Computed values

At the r2SCAN+rVV10 level, GaSe2 (P-1) shows a layer spacing in the crystal of 5.14 Å and a shortest contact between layers of 3.46 Å. According to r2SCAN+rVV10, TmTe3 (Cmcm) has a layer spacing in the crystal of 12.72 Å and a shortest contact between layers of 4.30 Å.